DFT results

## monoclinic Cs3K2IrO6 (cesium potassium iridium oxide) (space group C2/m, No. 12)
r2SCAN meta-GGA results
conventional cell volume: 467.8 Å³
number of formula units Z: 2

## MgRhSb (space group F-43m)
r2SCAN meta-GGA results
conventional cell volume (12 atoms): 238.5 Å³

## monoclinic Nd6O8(O2) (space group C2/m, No. 12)
r2SCAN meta-GGA results
conventional cell volume: 490.6 Å³
number of atoms in the cell: 32

## cubic Mn-Rh-Be compound MnRhBe2 (space group Fm-3m, No. 225)
r2SCAN meta-GGA results
conventional cell volume (Z = 4): 168.8 Å³

## tetragonal Ti-Mo-Cu compound Ti2MoCu (space group P4/mmm, No. 123)
r2SCAN meta-GGA results
conventional cell volume (4 atoms): 60.23 Å³
volume per atom: 15.06 Å³

## tetragonal Ca-Cu-Ga compound CaCu4Ga2 (space group I4/mmm, No. 139)
r2SCAN meta-GGA results
conventional cell volume (Z = 2): 207.2 Å³

## hexagonal Ti6AuAs2 (titanium gold arsenide) (space group P-62m, No. 189)
r2SCAN meta-GGA results
conventional cell volume: 149.0 Å³
number of formula units Z: 1

## monoclinic Sr2ZnPAs (space group P21/m, No. 11)
DFT (PBEsol) results
conventional cell volume: 268.6 Å³
number of formula units Z: 2

## orthorhombic CaMgFe6O10 (calcium magnesium iron oxide) (space group Amm2, No. 38)
r2SCAN meta-GGA results
conventional cell volume (36 atoms): 368.2 Å³
volume per atom: 10.23 Å³

## orthorhombic BiCd2O2(PO4) (space group Cmc21, No. 36)
r2SCAN meta-GGA results
conventional cell volume (Z = 4): 543.6 Å³
volume per atom: 13.59 Å³

## trigonal Sn2Ti2S3Te5 (space group P3m1, No. 156)
optB88-vdW results
conventional cell volume: 334.9 Å³
number of atoms in the cell: 12

## monoclinic MnNiV2O7 (manganese nickel vanadium oxide) (space group C2, No. 5)
DFT (PBE) results
remark: not the ground state
conventional cell volume (Z = 2): 269.5 Å³

## SrLa4Te5 (space group I4/m)
r²SCAN+rVV10 results
conventional cell volume: 683.4 Å³
number of formula units Z: 2

## HfSi (space group I41/amd)
r2SCAN meta-GGA results
conventional cell volume (Z = 8): 270.1 Å³

## monoclinic Er2SiO5 (space group P21/c, No. 14)
r2SCAN meta-GGA results
conventional cell volume (Z = 4): 388.2 Å³

## hexagonal K4Na2AsBi (space group P-6m2, No. 187)
WC results
conventional cell volume (Z = 1): 284.3 Å³

## FeSi-type RuSi (space group P213, No. 198)
DFT-LDA results
conventional cell volume: 101.4 Å³
number of atoms in the cell: 8

## rhombohedral Co4P4Se3S (space group R3, No. 146)
optPBE-vdW results
conventional cell volume (hexagonal axes, 36 atoms): 528.1 Å³

## orthorhombic Os2Au5Si (osmium gold silicide) (space group Pbam, No. 55)
DFT (PBEsol) results
conventional cell volume: 251.6 Å³
number of atoms in the cell: 16
volume per atom: 15.72 Å³

## Ga2Te5 (space group C2/m)
MACE-MPA-0 (machine-learned potential) results
remark: doubtful: it relaxed to a cell whose proportions differ from the given one's by over 8%
conventional cell volume: 449.7 Å³
number of atoms in the cell: 14
volume per atom: 32.12 Å³

## Ag2ClBr (space group Amm2)
DFT (PBEsol) results
conventional cell volume (8 atoms): 169.2 Å³

## Na3Ta3W8N16 (space group R-3m)
r²SCAN+rVV10 results
conventional cell volume (hexagonal axes): 995.4 Å³
number of formula units Z: 3

## tetragonal MgCrTi2N4 (magnesium chromium titanium nitride) (space group I-4m2, No. 119)
r2SCAN meta-GGA results
conventional cell volume (16 atoms): 149.4 Å³
volume per atom: 9.340 Å³

## trigonal In3AlAs2Sb2 (space group P3m1, No. 156)
DFT (PBEsol) results
conventional cell volume: 239.2 Å³
number of atoms in the cell: 8
volume per atom: 29.91 Å³